Computed values

We ran r2SCAN+rVV10 on AlGaSe$_{3}$ [Cmc2$_{1}$, #36] and found that its unit cell volume is 457.6 Å³, its number of formula units Z is 4 and its volume per atom is 22.88 Å³.

When VNaO$_{2}$ [C2/m, #12] is calculated with r2SCAN+U, the cell volume V is 83.60 Å³, the number of atoms in the cell is 8 and the volume per atom is 10.45 Å³.

When BiNbTi$_{2}$Zr$_{4}$ [Amm2, #38] is calculated with r2SCAN+SOC, the cell volume (Z = 2) is 339.2 Å³.

We ran r2SCAN meta-GGA on Sn4Se5 [I4/m] and found that its volume of the conventional unit cell (Z = 2) is 496.0 Å³.

When Cr$_{3}$ZrHf$_{2}$N$_{6}$ [P$\bar{6}$2m, #189] is calculated with TPSS, the unit cell volume is 121.1 Å³, the number of formula units Z is 1 and the volume per atom is 10.09 Å³.

We ran r2SCAN meta-GGA on Au$_{4}$Na$_{6}$K [P$\bar{6}$m2, #187] and found that its unit-cell volume is 290.7 Å³ and its number of atoms in the cell is 11.

When Mo$_{2}$PaAcO$_{8}$ [I$\bar{4}$, #82] is calculated with r2SCAN+U, the volume of the unit cell is 322.1 Å³ and the number of atoms in the cell is 24.

When AlRuMg [Amm2, #38] is calculated with r2SCAN meta-GGA, the cell volume (12 atoms) is 178.3 Å³ and the volume per atom is 14.86 Å³.

When Ti$_{2}$MgCaO$_{6}$ [R3, #146] is calculated with r2SCAN meta-GGA, the unit cell volume (hexagonal axes) is 332.1 Å³, the number of atoms in the cell is 30 and the volume per atom is 11.07 Å³.

When AlBe$_{5}$C$_{3}$ [R$\bar{3}$m, #166] is calculated with r2SCAN meta-GGA, the unit cell volume (hexagonal axes) is 420.7 Å³, the number of atoms in the cell is 54 and the volume per atom is 7.790 Å³.

We ran r2SCAN meta-GGA on Pd$_{2}$ZrMg [Cmmm, #65] and found that its cell volume V is 276.2 Å³ and its number of atoms in the cell is 16.

When hexagonal GaInO$_{3}$ [P6$_{3}$/mmc, #194] is calculated with GGA-PBEsol, the cell volume V (10 atoms) is 115.5 Å³.